* hexagonal diamond Sn (P6_3/mmc, hexagonal): r²SCAN cell volume V 141.4 Å³, number of atoms in the cell 4
* LaFeNi4 intermetallic (P6_222, hexagonal): r²SCAN unit-cell volume 259.4 Å³, number of formula units Z 3
* Fe5Al6 intermetallic (Immm, orthorhombic): r²SCAN volume of the conventional unit cell (Z = 2) 291.3 Å³
* Zn(OH)2 (P2_12_12_1, orthorhombic): r²SCAN unit-cell volume (20 atoms) 209.4 Å³